Calculated properties

Formula & Symmetry & Case & Functional & Remark & Result \\
\hline
double perovskite Ca2InTaO6 & - & - & Slack's formula on r2SCAN's elastic constants & - & phonon thermal conductivity at T = 300 K (Slack model) 8.17 W/m·K \\
Sb4Te4I3Cl & Cm & - & PET-OMat-S+D3(BJ) (machine-learned potential) & - & lowest optical-branch frequency at the BZ center (negative for an imaginary mode) 23.94 cm⁻¹ \\
La3Co4Si4 & Immm, no. 71 & (103) surface, slab: large & RPBE & - & chlorine adsorption energy calculated with the RPBE functional -2.238 eV \\
Ta2FeB2 & P4/mbm, no. 127 & - & the RPA on formation and cohesion (on r2SCAN's orbitals) & - & E_f (RPA) -0.70 eV per atom; cohesive energy in the random-phase approximation 7.01 eV per atom \\
Na2ZrMo3O12 & C2/c, no. 15 & - & r²SCAN & - & B/G ratio 1.85; longitudinal wave velocity 4.55 km s⁻¹; transverse elastic wave velocity vt 2.55 km s⁻¹; average sound velocity 2.84 km s⁻¹; Debye temp. 364 K; κph,min 1.0 W/m·K \\
CrAlSi & Fdd2, no. 43 & - & r2SCAN with spin–orbit coupling & - & magnetic anisotropy ΔE 0.037 meV per magnetic atom; anisotropy field Ba 1.3 T; hardness parameter κ 1.44; upper bound on (BH)_max 19 kJ/m³; μ₀M_spin 0.31 T \\
BaSrCo4P8 & P4/mmm & +2% biaxial strain in the (001) plane & r²SCAN & - & near-Fermi-level density of states (DOS, window half-width ≈ 0.4 eV) 0.530 states/eV per atom; average in-plane stress (σxx + σyy)/2 (tensile > 0) 4.154 GPa \\
ferroelectric BaAl2O4 & - & point defect Cl_O, site 6c at 0.18 0.68 0.74, in the growth that favours it most & r2SCAN with HSE06 band edges & - & formation energy at the VBM for charge state +1 -1.85 eV; formation energy at the VBM for charge state 0 3.38 eV; formation energy at the VBM for charge state -1 7.33 eV \\
NaCoF4 & P21/c & - & r2SCAN+U shifted to the HSE06 gap & - & direct absorption onset at α = 1 μm⁻¹ 4.44 eV; theoretical absorption edge offset above Eg 0.01 eV; direct absorption onset at α = 10 μm⁻¹ 4.50 eV; direct optical absorption coefficient α at λ = 589 nm 0.00 per μm; maximum theoretical PV efficiency for a 0.5-micrometer-thick absorber (direct absorption only) 0.0 % \\
P-3m1 Ge2Sb2Te5(0001) on I-42m Zr3GeO8(001) & - & - & r2SCAN+rVV10 & - & separation work 0.34 J/m²; shortest nearest-neighbor distance across the interface 3.25 Å; interface dipole -0.19 eV \\
SrAlSiN3 & Cc, no. 9 & - & HSE06 & - & theoretical minimum direct band gap 4.73 eV \\
BiScIn2O6 & R3, no. 146 & - & r2SCAN shifted to the HSE06 gap & - & long-wavelength refractive index 2.19; electronic part of the relative permittivity (εel) 4.80; n(589 nm) 2.27; double refraction at long wavelengths 0.058; Δn(589 nm) 0.059; Abbe value 20 \\
WSeTe on WTe2 & - & - & r2SCAN+rVV10 with HSE06 band edges & this method failed a lab check: barrier for holes & ΔEv (WTe2 relative to WSeTe) -0.0325 eV \\
P63/mmc Hf2S(10-12) on I-42d CuAlSe2(110) & - & - & r2SCAN+rVV10 & - & shortest nearest-neighbor distance across the interface 2.60 Å; interface dipole -0.51 eV \\
WO3 & P-42_1m, no. 113 & +1.5% biaxial strain in the (001) plane, other dimensions held & HSE06 & - & lowest optical-branch frequency at the BZ center (negative for an imaginary mode) 70.85 cm⁻¹ \\
ilmenite-type ZnGeO3 & R-3, no. 148 & point defect As_Ge, 1 in 8 & HSE06 & - & ΔE_sub 3.56 eV \\
TiMoSn & I4/mmm, no. 139 & - & r²SCAN & - & elastic stiffness constant C11 169 GPa; elastic stiffness constant C12 104 GPa; elastic stiffness constant C13 101 GPa; elastic stiffness constant C33 191 GPa; elastic stiffness constant C66 50.0 GPa \\
Li2NpO4 & Pnma, no. 62 & - & r2SCAN+U & - & NN Np–O separation 1.88 Å; NN Li–O separation 1.89 Å \\
NaGaSiO4 & P6_3, no. 173 & - & r²SCAN & - & crystal density 3.39 g/cm3; decomposition energy (negative if stable) -12 meV atom⁻¹; cohesive energy Ec 5.37 eV per atom \\
Li4GaTaO6 & C2 & - & r²SCAN & - & n-type DOS effective mass 1.8 m_0; CB effective density of states at 300 K 6e+19 cm⁻³; energy difference between the first and second conduction bands 0.82 eV; hole eff. mass 2.9 m_0; valence band DOS mass 10 m_0; effective DOS Nv (T = 300 K) 8.4e+20 cm⁻³ \\
R-3m CaCN2(11-20) on P21/c Ba2Bi2O5(100) & - & - & r2SCAN+rVV10 & - & separation work 0.64 J/m²; shortest nearest-neighbor distance across the interface 2.18 Å; interface dipole -0.17 eV \\
Ba2Al6O11 & Pnnm, no. 58 & (010) surface, terminated by Ba over 2 O, from the bulk band edges & HSE06 & - & CBM depth below vacuum -1.31 eV \\
TlFeS2 & C2/m, no. 12 & - & r²SCAN & - & hydrostatic pressure coefficient of the energy gap -41.0 meV/GPa; theoretical bandgap volume deformation potential αV 0.79 eV; theoretical derivative of the smallest direct gap with respect to ln V 0.70 eV; relative change in magnetic moment per unit volumetric strain, (dM/M)/(dV/V) 0.23; bulk modulus 19.4 GPa \\
CaLa4Se5 & I4/m, no. 87 & - & HSE06 & - & theoretical E_gap 0.00 eV \\
SrIrVO6 & C2, no. 5 & 193Ir Mössbauer spectrum & r²SCAN & - & Ir isomer shift δ (vs. Ir metal) -0.02 mm/s \\
Zr3W & Immm, no. 71 & - & GGA-PBEsol & - & average volume per atom 20.3 Å^3/atom \\
ordered Sn0.125Ge0.75Si0.125 & P3m1, no. 156 & at 1 GPa & GFN1-xTB (tight binding) & - & lowest optical-branch frequency at the BZ center (negative for an imaginary mode) 29.86 cm⁻¹ \\
TaAuAl & P4/nmm, no. 129 & - & r²SCAN & - & mean Bader basin volume V_Bader of Ta 18.0 Å³; mean Bader basin volume V_Bader of Au 23.9 Å³; mean Bader basin volume V_Bader of Al 9.3 Å³ \\
AcOCl & P4/nmm, no. 129 & at 600 K & r²SCAN & - & percentage ratio of third-order to harmonic forces under classical thermal sampling 20; percent 4-phonon contribution to τ⁻¹ of heat-carrying phonons 15; 100 × κC/(κP + κC) 6 \\
Co9AuSn2 & P-3m1, no. 164 & - & GGA-PBEsol & - & crystal density 10.70 g/cm3; mean nearest-neighbor separation 2.495 Å; cell parameter a 4.116 Å; c-axis length 10.20 Å; Co-site bond distance averaged over the first neighbor shell 2.634 Å \\
double perovskite Ca2ScSbO6 & - & n-type carriers & HSE06 with spin–orbit coupling & - & 600 K Seebeck coefficient when doped to 1e+18 carriers per cubic centimeter -605 μV/K; 600 K Seebeck coefficient when doped to 1e+19 carriers per cubic centimeter -409 μV/K; 600 K Seebeck coefficient when doped to 1e+20 carriers per cubic centimeter -230 μV/K; 600 K Seebeck coefficient when doped to 1e+21 carriers per cubic centimeter -96 μV/K \\
FeSiP3O11 & R-3c, no. 167 & - & r2SCAN+U & - & crystal density 2.99 g/cm3; decomposition energy (negative if stable) -8 meV atom⁻¹ \\